formula  symmetry  method  result
cotunnite PbCl₂  Pnma  DFT-PBEsol  unit cell volume 312.7 Å³; number of atoms in the cell 12; volume per atom 26.06 Å³
HgZn₂  Cmcm  r²SCAN+rVV10  volume of the conventional unit cell (Z = 4) 209.8 Å³
TiTa₂Ge₂  P4/mbm  DFT-r2SCAN  cell volume V (10 atoms) 162.2 Å³
Na4In4AsP3  P1  DFT-r2SCAN  unit-cell volume 307.5 Å³; number of formula units Z 1
Ag₂GaTe₃  Cc  r²SCAN+rVV10  unit-cell volume (Z = 4) 724.3 Å³; volume per atom 30.18 Å³
LuBiO₄  P2/m  r²SCAN+rVV10  cell volume 88.08 Å³; number of atoms in the cell 6; volume per atom 14.68 Å³
SrRuH₈  I4mm  DFT-r2SCAN  unit cell volume 189.4 Å³; number of atoms in the cell 20
AlGa₃Sb₂Bi₂  Fmm2  DFT-HSE06  volume of the unit cell 976.0 Å³; number of atoms in the cell 32
Zn₂SSe  Pmmn  DFT-r2SCAN  volume of the conventional unit cell 140.0 Å³; number of atoms in the cell 8
MoCr4Zn  F-43m  PET-OMat-S (machine-learned potential)  unit cell volume (Z = 4) 308.4 Å³
Ni2AuIn  P4/mmm  LAK  unit cell volume 61.08 Å³; number of atoms in the cell 4; volume per atom 15.27 Å³
FeSb₂  Pa3̄  DFT-PBEsol  volume of the unit cell 244.4 Å³; number of atoms in the cell 12; volume per atom 20.36 Å³